Ag<sub>8</sub>Zn<sub>3</sub>Ga<sub>2</sub> (space group C2/m, No. 12) by r2SCAN meta-GGA => unscreened plasma energy of free electrons 5.26 eV, least unscreened plasma energy over polarisations 4.97 eV, plasmonic quality −ε1/ε2 at 633 nm 0.77, sunlight absorbed by an opaque piece 26 %, daylight through a 10 nm film 23 %, width of hyperbolic range 0.00 eV
Na<sub>3</sub>Ca<sub>2</sub>TaSe<sub>6</sub> (space group C2/m, No. 12) by r²SCAN+rVV10 => electron density of states mass 1.7 m_e, effective density of conduction states at 300 K 5.8e+19 per cm³, distance to the next conduction band 0.18 eV, hole mass 0.78 m_e, hole density of states mass 1.3 m_e, effective density of valence states at 300 K 3.6e+19 per cm³
KAgHfCl6 (space group P-31c) by r²SCAN+rVV10 => volume 28.6 Å³ per atom
KHPO3F (space group P21) by r2SCAN meta-GGA => elastic constant (C46) 0.3 GPa